DFT-PBEsol predicts that Cu1 Te2 V1 [P21/m] (+−+− spin arrangement) has a total magnetic moment per atom of 0.00 μB/atom.
DFT-r2SCAN predicts that Ga4 In3 Mg1 [C2/m] has an imaginary part of the interband dielectric function at 0.5 eV of 161, an imaginary part of the interband dielectric function at 0.75 eV of 112, an imaginary part of the interband dielectric function at 1 eV of 85, an imaginary part of the interband dielectric function at 1.25 eV of 55, an imaginary part of the interband dielectric function at 1.5 eV of 39 and an imaginary part of the interband dielectric function at 2 eV of 25.
DFT-r2SCAN predicts that Ag1 Au1 O2 [P21/c] has an ε∞ (r2SCAN) of 8.25.
DFT-r2SCAN predicts that Ba1 Ga2 Ni1 [Cmcm] has a C44 of 24.0 GPa, a C55 of 48.3 GPa and a C66 of 17.4 GPa.
DFT-r2SCAN predicts that Be2 Ge1 P4 Sn1 [I-4] has a shear elastic modulus of 61.6 GPa, an E of 149 GPa, a Poisson's ratio σ of 0.21, a theoretical density of 3.70 g/cc, a hydrostatic bulk modulus of 84.3 GPa and a universal anisotropy of 0.29.
DFT-r2SCAN predicts that half-Heusler TiPtGe has a mean energy of the longitudinal polar phonons of 32 meV.
r²SCAN+rVV10 predicts that Sn1 Te2 [I4/mmm] has an average volume of tin atoms by Bader partitioning of 25.0 Å3 and an average volume of tellurium atoms by Bader partitioning of 34.6 Å3.
DFT-HSE06 gives Cl6 K1 Mg1 Mn1 [C2/c] a calculated energy gap of 1.78 eV.
r²SCAN+U predicts that Ag1 F5 V1 [C2/c] has a formation energy of -2.51 eV/atom.
PET-OMat-S (machine-learned potential) gives 4H-ZnS [P63mc] a Tr(κL)/3 at 300 K of 26.36 W/(m·K), a phonon thermal conductivity perpendicular to the c-axis at 300 K of 27.36 W/(m·K), a phonon thermal conductivity along the c-axis at 300 K of 24.38 W/(m·K) and an isotopically pure lattice thermal conductivity κ_pure at 300 K, averaged over x, y and z of 28.48 W/(m·K). Measurements on ZnS (cubic, F-43m) find a thermal conductivity of 0.27 W/(cm K) (300 K). Measurements on ZnS (phase not stated) find a thermal conductivity of 0.26 W/(cm K) (300 K). Measurements on ZnS (wurtzite, P63mc) find a thermal conductivity of 27 W/(m K) (in the basal plane).
DFT-PBEsol gives Ba1 Bi1 Li1 [P63/mmc] a mean atomic volume of 32.1 Å³/atom.
DFT-PBEsol predicts that Al3 Ga2 O8 [C2/m] (-1% equibiaxial strain in (010)) has a mean atomic volume of 9.6 Å³/atom.
DFT-r2SCAN predicts that Mg4 Mn1 Pt5 [P4/mmm] has a mean atomic volume of 15.3 Å³/atom.
r²SCAN+SOC gives Au1 Cs2 H5 [I4mm] a spin-orbit-induced spin splitting in the valence band of 3 meV and a conduction-band spin splitting of 0.00 meV.
DFT-HSE06 predicts that Cr2 Ti1 [Fd-3m] (shear strain of +1.12% between the [001] and [110] directions) has a lowest zone-centre optic mode frequency (negative when imaginary) of 242.1 cm⁻¹.
DFT-r2SCAN gives Rh4PdZn5 [P4/mmm] a C11 of 258 GPa, a C12 of 154 GPa, a C13 of 153 GPa, a C33 of 258 GPa, a C44 of 106 GPa and a C66 of 109 GPa.
DFT-r2SCAN gives Hf1 Li1 Rb1 S3 [Cmcm] a highest lattice vibrational frequency of 525 cm⁻¹, a highest Γ-point LO phonon wavenumber of 525 cm⁻¹, a centroid of the phonon DOS of 219 cm⁻¹, a ΘD from the first moment of the phonon DOS of 420 K, a maximum phonon gap of 67 cm⁻¹ and a zero-point energy (ZPE) of 40.7 meV per atom.
r²SCAN+rVV10 with HSE06 band edges gives an orthorhombic GdGaO3(110)/orthorhombic ZnO2H2(101) junction (remark: 4f levels left out) a valence-band offset (GdGaO3 minus ZnO2H2) of 0.48 eV and a conduction-band offset (GdGaO3 minus ZnO2H2) of 1.38 eV.
DFT-r2SCAN predicts that Cu1 F1 O2 Sr2 [R-3m] has an effective mass of electrons in the (001) plane of 1.1 m0 and an electron mass parallel to the c-axis of 0.60 m0.
r²SCAN+U and HSE06 gives NiCr2TiO6 [R3] a wavenumber of the most intense infrared band of 461 cm⁻¹, an intensity of the strongest IR band of 2152 km/mol, a combined IR intensity of all vibrational modes of 9933 km/mol and an ωLO,max of 755 cm⁻¹.
r²SCAN shifted to the HSE06 gap predicts that Li3 Np2 S6 Ti1 [C2/m] has a refractive index at 589 nm in a direction 3° from the a axis of 0.98, a refractive index along the b axis at 589 nm of 2.44 and a refractive index (589 nm, nearly ⊥ ab plane) of 2.62.
DFT-r2SCAN predicts that Ca4 Pd2 Sr1 [P21/m] has a N_4d(EF) of Sr in states/(eV·Sr atom) of 0.50, a N_3d(EF) of Ca in states/(eV·Ca atom) of 0.36 and a N_4d(EF) of Pd in states/(eV·Pd atom) of 0.073.
r²SCAN with HSE06 band edges gives Mg on the Al site (MgAl) in Al1 O4 Ta1 [C2/m] a ZPL of the conduction-band-to-defect transition (initial charge state 0) of 4.51 eV, a ⟨ħω⟩ (e⁻ capture, initial q = 0) of 68 meV, a lower bound on the HR factor for electron capture at charge 0 of 18.2, a classical barrier for electron capture by multiphonon emission at a center of charge 0 of 2.18 eV and a vertical emission energy for radiative electron capture by the 0 state of 3.28 eV.
DFT-r2SCAN gives a neutral vacant Al site (VAl) in Al3 O6 Y1 [C2/c] (8f position, fractional coordinates 0.21, 0.1, 0.78, aluminum-rich environment) a formation energy before geometry optimization of 13.18 eV and a change in total magnetic moment of 1 μ_B.